Computed values

Q: What does DFT (r2SCAN) give for Au$_{2}$HfAl in P6$_{3}$/mmc, #194?
A: The interband ε2 (3 eV) is 18 and the interband ε2 (5 eV) is 10.

Q: What does DFT (r2SCAN) give for TaNb$_{14}$Ge in P4/mmm, #123?
A: The interband ε2 (3 eV) is 19 and the interband ε2 (5 eV) is 17.

Q: What does DFT (r2SCAN) give for Sc$_{3}$RuAl$_{3}$Sn$_{2}$ in P$\bar{6}$2m, #189?
A: The interband ε2 (3 eV) is 20 and the interband ε2 (5 eV) is 9.6.

Q: What does DFT (r2SCAN) give for CaRhZnGa$_{2}$ in I$\bar{4}$m2, #119?
A: The interband ε2 (3 eV) is 8.8 and the interband ε2 (5 eV) is 5.3.

Q: What does DFT (r2SCAN) give for Ag$_{2}$TeO$_{4}$ (silver(I) tellurate) in C2/m, #12?
A: The interband ε2 (0.5 eV) is 0.00, the interband ε2 (0.75 eV) is 0.51, the interband ε2 (1 eV) is 1.3, the interband ε2 (1.25 eV) is 1.9, the interband ε2 (1.5 eV) is 1.9 and the interband ε2 (2 eV) is 2.1.

Q: What does DFT (r2SCAN) give for Ba$_{3}$Au$_{4}$Al$_{4}$ in I$\bar{4}$3m, #217?
A: The interband ε2 (3 eV) is 8.8 and the interband ε2 (5 eV) is 4.9.

Task: estimate the DFT (r2SCAN) result for Ba$_{2}$Pt$_{2}$In$_{3}$ in C2/m, #12.
Answer: interband ε2 (3 eV) 9.6 and interband ε2 (5 eV) 4.7

Q: What does DFT (r2SCAN) give for Y$_{2}$Ru$_{5}$Al$_{9}$ in I4/mmm, #139?
A: The interband ε2 (0.5 eV) is 6.3, the interband ε2 (0.75 eV) is 15, the interband ε2 (1 eV) is 20, the interband ε2 (1.25 eV) is 28, the interband ε2 (1.5 eV) is 24 and the interband ε2 (2 eV) is 21.